First-principles data

When an arsenic atom occupying a sulfur lattice site (As$_\text{S}$) in barium disulfide (BaS$_2$) [C2/c] (in the growth regime where the defect forms most readily) is calculated with r²SCAN+rVV10 with HSE06 band edges, the formation energy with Fermi level at valence band top (charge +1) is 1.74 eV, the formation energy with Fermi level at valence band top (charge 0) is 2.33 eV and the formation energy with Fermi level at valence band top (charge -1) is 3.84 eV. We ran r²SCAN on Cd$_2$TeO$_5$ [C2/c] and found that its field gradient Vzz (Cd) is 8.45 ×10²¹ V/m², its field gradient's asymmetry (Cd) is 0.84, its field gradient Vzz (Te) is 22.2 ×10²¹ V/m² and its field gradient's asymmetry (Te) is 0.35. We ran r²SCAN+rVV10 on the 189Os Mössbauer effect in OsPr$_3$I$_3$ [P2$_1$/m] and found that its isomer shift against a source of ¹⁸⁹Ir (Os) is -2.82 mm/s. We ran r²SCAN on NiSr$_2$SbN [P4/mmm] and found that its shear modulus is 40.1 GPa, its Young's modulus is 100 GPa, its Poisson ratio is 0.25, its density is 5.36 g/cm³, its hydrostatic bulk modulus is 62.3 GPa and its universal anisotropy index is 0.97. When BaNi2Bi2 [C2/m] is calculated with r²SCAN (remark: metallic, and in good metals electrons carry most of the heat), the bulk over shear modulus is 2.31, the longitudinal sound speed is 3.11 km/s, the transverse sound speed is 1.63 km/s, the mean sound speed is 1.82 km/s, the Debye temperature is 186 K and the minimum lattice thermal conductivity is 0.42 W/(m K). We ran r²SCAN with HSE06 band edges on a vacancy on the molybdenum sublattice (V$_\text{Mo}$) in Y$_2$MoO$_{12}$Se$_3$ [P$\bar{1}$] (in the growth regime where the defect forms most readily) and found that its formation energy with Fermi level at valence band top (charge 0) is 6.66 eV. When hole carriers in potassium hexafluorobromate (KBrF$_6$) [R$\bar{3}$m] is calculated with HSE06 + spin-orbit coupling, the Seebeck coefficient at 900 K (doping 1e+18 per cm³) is 815 μV/K, the Seebeck coefficient at 900 K (doping 1e+19 per cm³) is 617 μV/K, the Seebeck coefficient at 900 K (doping 1e+20 per cm³) is 418 μV/K and the Seebeck coefficient at 900 K (doping 1e+21 per cm³) is 220 μV/K. When ZnAu$_2$Cu [Fm$\bar{3}$m] is calculated with r²SCAN, the shear modulus is 21 GPa and the Young's modulus is 60 GPa. We ran HSE on TiZn$_6$O$_8$ [Fm$\bar{3}$m] and found that its volume is 10.5 Å³/atom. We ran r²SCAN+U on MoKCsF$_6$ [P$\bar{3}$1c] and found that its energy above hull is 40 meV/atom and its density is 3.11 g/cm³. We ran GGA-PBEsol on Hg$_4$FeHf [F$\bar{4}$3m] and found that its density is 14.25 g/cm³, its mean distance to the nearest neighbour is 2.932 Å, its lattice constant a is 7.847 Å and its mean distance from the Hg site to its 6 nearest neighbours is 2.774 Å. We ran r²SCAN on Cs3Ga4Al5 [I-4m2] and found that its hole mass (in the ab plane) is 0.25 m_e and its hole mass (along c) is 1.1 m_e. We ran r²SCAN on GaCuMg$_4$(110) [I422] (terminated by 2 Mg over Mg) and found that its work function is 3.89 eV. When a carbon atom occupying an oxygen lattice site (C$_\text{O}$) in β-hafnium molybdate (Wyck. 8f, x/a = 0.15, y/b = 0.16, z/c = 0.94) is calculated with HSE, the transition level above valence band (+4/+2) is 2.68 eV, the transition level below conduction band (+4/+2) is 1.69 eV, the transition level above valence band (+2/+1) is 3.05 eV, the transition level below conduction band (+2/+1) is 1.33 eV, the transition level above valence band (+1/0) is 3.56 eV and the transition level below conduction band (+1/0) is 0.82 eV. When Zn$_9$Ni$_2$Y [I4$_1$/amd] is calculated with r²SCAN, the wavelength (dip in reflectance) is 520 nm and the reflectance (dip in reflectance) is 55 %. We ran r²SCAN on La2Y3Ga4 [P21/c] and found that its resistivity times mean free path along worst axis is 65.5 ×10⁻¹⁶ Ω m². We ran r²SCAN+rVV10 shifted to the HSE06 gap on C$_4$H$_5$ClN$_2$O$_4$ [P2$_1$/c] and found that its refractive index at long wavelengths is 1.69, its electronic permittivity is 2.86, its refractive index at 589 nm is 1.72, its birefringence at long wavelengths is 0.232, its birefringence at 589 nm is 0.251 and its Abbe number is 38. We ran r²SCAN on SnCu$_2$Pd$_5$ [I4/mmm] and found that its volume is 14.8 Å³/atom. We ran r²SCAN on Sn$_2$NiLa$_8$ [C2/m] and found that its bulk modulus is 43 GPa. We ran r²SCAN+rVV10 on PuScNaBr$_6$ [P$\bar{3}$1c] and found that its electron mass (in the ab plane) is 2.6 m_e. When Rh$_8$Cr [I4/mmm] is calculated with r²SCAN, the log moment slope with log volume is 3.43 and the hydrostatic bulk modulus is 251 GPa. We ran r²SCAN + spin-orbit coupling on Bi4In2S9 [P-3c1] (remark: The undoped crystal's own electrons and holes change the coefficient by 10 μV/K or more up to 10¹⁸ per cm³ at 600 K and up to 10¹⁹ at 900 K, and the second set's often at heavier doping and lower temperature too. Those values hang on the gap, and on giving electrons and holes the same relaxation time. r2SCAN usually makes a gap too narrow. HSE06 gives these bands a gap of 0.86 eV) and found that its undoped Seebeck coefficient (300 K) is -342 μV/K, its undoped Seebeck coefficient (600 K) is -163 μV/K and its undoped Seebeck coefficient (900 K) is -104 μV/K. When AlSb$_{0.375}$As$_{0.625}$/Al$_{0.25}$Ga$_{0.75}$As$_{0.375}$Sb$_{0.625}$, strained to InP (001) is calculated with HSE06 + spin-orbit coupling, the hole barrier from the first layer into the second is -0.531 eV and the theoretical first layer's gap is 1.523 eV. We ran r²SCAN+U on MoInBaF$_6$ [P$\bar{3}$] and found that its formation energy is -3.00 eV/atom.